| Crystal | Theory | Work of separation per unit area [J m-2] | Shortest nearest-neighbor distance across the interface [Å] | Dipole potential step across the interface [eV] |
|---|---|---|---|---|
| rhombohedral MgPdF$_{6}$(01$\bar{1}$2)/orthorhombic FeP$_{2}$(010) interface | r2SCAN+rVV10 | 2.25 | 1.57 | 2.09 |
| cubic perovskite KMgH$_{3}$(110)/trigonal BaMg$_{2}$Bi$_{2}$(10$\bar{1}$1) interface | r2SCAN+rVV10 | 0.775 | 1.83 | -0.135 |